Simulation summary

* GaAlB<sub>3</sub>N<sub>5</sub> (R3m), (0001)-plane biaxial strain: +1.5%: r²SCAN+D4 static dielectric constant 10.3
* CaCo5O10 (C2/c), temperature: 300: HSE share of the heat-carrying phonons' scattering that is by four-phonon collisions at 300 K by the Boltzmann equation in HSE06 3.8 %, free path beyond which half of the heat is carried at 300 K by the Boltzmann equation in HSE06 37.6 nm
* HfSiO4 (I41/amd), neutral Hf vacancy, Hf-rich: r²SCAN unrelaxed formation energy 21.25 eV, change of net moment 2 μB
* TaNbZn (Cmme): r²SCAN resistivity times mean free path along worst axis 20.5 ×10⁻¹⁶ Ω m²
* Mg<sub>3</sub>PdIn<sub>3</sub>Ge<sub>2</sub> (P-62m): r²SCAN colour CIELAB (L*) 83, colour CIELAB (a*) 5, colour CIELAB (b*) -1, colour CIELAB (C*) 6
* KCaYBr<sub>6</sub> (P-31c): r²SCAN+rVV10 formation energy -2.17 eV/atom
* BaSi<sub>4</sub>O<sub>9</sub> (P-6c2): r²SCAN Frohlich binding (hole) 438 meV, Frohlich binding (electron) 187 meV
* Au<sub>2</sub>Zn<sub>8</sub>In (C2/m): r²SCAN states at the Fermi level 0.24 per eV per atom
* Rb<sub>2</sub>TeCl<sub>6</sub> (110) [Fm-3m]/Lu<sub>2</sub>Ti<sub>2</sub>O<sub>7</sub> (110) [Fd-3m] stack: r²SCAN+rVV10 work of separation 0.577 J/m², shortest distance across 2.71 Å, interface dipole 0.364 eV
* InGa<sub>2</sub> (I4/mmm): r²SCAN quadrupole coupling size (Ga) 4.40 MHz, highest NQR line (Ga) 2.20 MHz
* CaGa<sub>2</sub>Sb<sub>2</sub> (R-3m): r²SCAN+rVV10 colour CIELAB (L*) 74, colour CIELAB (a*) -2, colour CIELAB (b*) -3, colour CIELAB (C*) 4
* ordered BaSrTiSe<sub>3.5</sub>S<sub>0.5</sub> (P1): GGA-PBEsol mean electronic relative permittivity 6.417, long-wavelength refractive index (mean over directions) 2.533
* BaSbO(BO<sub>3</sub>) (Pnma), Be incorporated on the B sublattice: HSE transition level above valence band (+1/-1) 1.42 eV, transition level below conduction band (+1/-1) 3.41 eV
* AgNb(PO<sub>4</sub>)<sub>2</sub> (C2/m): HSE calculated band gap 2.99 eV
* Na<sub>2</sub>B<sub>2</sub>Se<sub>7</sub> (C2/c): r²SCAN distance to the next valence band 0.09 eV
* CsK3H4 (I4/mmm): r²SCAN lowest optical phonon at the zone centre (negative if imaginary) 54.97 cm⁻¹, mean electronic relative permittivity 2.672, long-wavelength refractive index (mean over directions) 1.635, birefringence (extraordinary less ordinary index) -0.008